Simulation summary

- C₁₀H₁₂ClNO₃S (P1̄, no. 2): r2SCAN+rVV10 effective mass of holes at 15° to the ac-plane normal 9.9 m0, effective mass of holes at 13° to the c-axis 16 m0, hole mass 18° off the a-axis 32 m0
- Li₆BrCl₅ (C2/m, no. 12): r²SCAN effective mass of holes in a direction inclined at 2° to [101] 0.74 m0, effective mass of holes in a direction inclined at 2° to [101̄] 3.1 m0, hole effective mass along b 7.0 m0